DFT results

## Cu₂CdCl₄ (P4̄2m)
Boltzmann equation in r²SCAN results
average phonon linewidth-to-frequency ratio at room temperature from the Boltzmann transport equation with r2SCAN: 24.61 %

## MgHg4Te5 (I-4m2)
Boltzmann equation in r²SCAN+rVV10 results
average phonon linewidth-to-frequency ratio at room temperature from the Boltzmann transport equation with r2SCAN: 9.79 %

## AuGaTe₂ (Ibam), temperature: 300
Boltzmann equation in r²SCAN+rVV10 results
average phonon linewidth-to-frequency ratio at room temperature from the Boltzmann transport equation with r2SCAN: 9.34 %